r2SCAN meta-GGA run on mercury aluminum sulfide (Hg3Al6S11) in P1 finished: net magnetic moment = 0.00 μB per formula unit
r2SCAN meta-GGA run on lanthanum yttrium rhodium oxide (La2YRhO6) in Pmn21 finished: net magnetic moment = 0.00 μB per formula unit
optB86b-vdW run on Co2FeGa2HfIr2 in P-4m2 (remark: another spin order may be lower) finished: net magnetic moment = 3.86 μB per formula unit
r2SCAN meta-GGA run on yttrium bismuth nitride (Y2BiN) in Cmcm finished: net magnetic moment = 0.00 μB per formula unit